Calculated properties

Calculations on electrons in Li2Nb4O11 (space group C2/m) with r²SCAN+SOC yield a peak relaxation-time-normalized power factor at 300 K of 8.5 ×10¹⁰ W/(m K² s), a peak relaxation-time-normalized power factor at 600 K of 15 ×10¹⁰ W/(m K² s) and a peak relaxation-time-normalized power factor at 900 K of 19 ×10¹⁰ W/(m K² s).

Calculations on Ga4Pr9 (space group I4/m, no. 87) with r2SCAN yield a plasma energy of 1.89 eV, an RMS Fermi velocity of 2.29 ×10⁵ m/s, a ρλ of 33.9 ×10⁻¹⁶ Ω m², a lowest plasma frequency ωp of 1.60 eV, a maximum Drude plasma frequency of 2.02 eV and a ρ × λ (best axis) of 30.7 ×10⁻¹⁶ Ω m².

With HISS, we obtain for GaIn4PAs4 (space group Imm2, no. 44) a calculated energy band gap of 1.04 eV.

With r2SCAN, we obtain for PaRbO2S (space group P4mm, no. 99) an E_hull of 55 meV per atom, a cohesive energy per atom of 5.97 eV atom⁻¹, a ρ of 6.12 g cm⁻³ and a formation energy with SOC of -2.837 eV atom⁻¹.